Calculated properties

Ti10Ge3Sb3 (P-62m); DFT-r2SCAN; hydrostatic bulk modulus 125 GPa
NaAuCl₆ (C2/m); DFT-r2SCAN; r2SCAN gap without the coupling 2.01 eV
Co₃In₂ (P3̄m1); DFT-r2SCAN; density of states within about 0.2 eV of the Fermi level 0.765 states/eV per atom; spin polarisation near the Fermi level -60.61 %; shear modulus (Hill average) 46.78 GPa; Young's modulus (Hill average) 123.1 GPa; elastic constant C11 167.4 GPa; elastic constant C12 99.04 GPa
YNiAl (Pbcm); DFT-r2SCAN; interband ε2 (0.5 eV) 81; interband ε2 (0.75 eV) 51; interband ε2 (1 eV) 34; interband ε2 (1.25 eV) 28; interband ε2 (1.5 eV) 21; interband ε2 (2 eV) 17
ZrPt₃B (Pm3̄m); optB88-vdW (remark: without LO-TO splitting); highest zone-center phonon frequency 447 cm⁻¹
YPt (Cmcm); rev-vdW-DF2; volume 22.0 Å³ per atom
In₄AsP₃ (Cm); DFT-PBEsol; formation energy -0.20 eV per atom
RbMgZrSe₃ (P2₁/m); r²SCAN+rVV10; nearest neighbours (Mg–Se) 2.49 Å; nearest neighbours (Zr–Se) 2.66 Å; nearest neighbours (Rb–Se) 3.39 Å
NbN (P6̄2m); DFT-r2SCAN; density 7.75 g/cm³; cohesive energy 6.95 eV/atom; states at Fermi level 0.117 per eV per atom [experiment: NbN (fcc, Fm-3m): density 8.4 g/cm³ (298 K); NbN (phase not stated): cohesive energy 7.52 eV per atom]
Hf₄GaPb (I422); DFT-r2SCAN; lowest optical phonon at the zone centre (negative if imaginary) 53.34 cm⁻¹
B in place of Si at the interface of C49-TiSi2(021) on Si(110), 1.19×10¹⁴ per cm²; DFT-r2SCAN (remark: the contact is strongly strained; an idealized interface; this method failed its lab check); energy relative to the main interface site (in place of Si, in the interior of C49-TiSi2) 0.38 eV
AlTiN (P3m1); DFT-r2SCAN; density 4.01 g/cm³; energy above competing phases 105 meV/atom; cohesive energy 5.66 eV/atom; states at Fermi level 0.29 per eV per atom